| Crystal | Symmetry | Method | Result |
|---|---|---|---|
| ordered InP0.75Sb0.25 | Pmm2 | DFT-LDA | cell volume (8 atoms) 216.0 Å³ |
| ZrCl2I2 | C2/c | rev-vdW-DF2 | unit-cell volume 686.8 Å³; number of atoms in the cell 20 |
| PtIr3Ge2 | P-6m2 | DFT (PBEsol) | volume of the unit cell (Z = 1) 86.57 Å³; volume per atom 14.43 Å³ |
| ordered LaTe0.5S0.5 | R-3m | r²SCAN+rVV10 | unit-cell volume (hexagonal axes, 12 atoms) 351.8 Å³; volume per atom 29.32 Å³ |
| In3Ga5Al2P6As4 | C2 | r2SCAN meta-GGA | volume of the conventional unit cell 912.2 Å³; number of formula units Z 2 |
| Fe2Ni7 | P-62m | EAM (force field) | unit cell volume (9 atoms) 100.5 Å³ |
| chalcopyrite silver indium selenide | - | DFT (PBE) | volume of the conventional unit cell (16 atoms) 463.2 Å³ |
| C10H10N4O2S2 | P-1 | r²SCAN+rVV10 | unit-cell volume (56 atoms) 589.1 Å³ |
| Zr3Sn | Cmcm | r2SCAN meta-GGA | volume of the unit cell (Z = 4) 356.6 Å³; volume per atom 22.28 Å³ |
| LiGdMg4Cu2 | Immm | r2SCAN meta-GGA | unit cell volume (16 atoms) 319.7 Å³ |
| RaNiO2 | Cmcm | r²SCAN+U | unit cell volume 267.4 Å³; number of formula units Z 4 |
| Y2NiMnO6 | P21/c | r²SCAN+U | cell volume (20 atoms) 217.0 Å³ |